At the r2SCAN level, K3Tl3CdF8 (R-3m) shows a VB1–VB2 splitting of 0.00 eV.
At the r2SCAN level, Bi3Ag2NaS6 (#12) shows a VB1–VB2 splitting of 0.03 eV.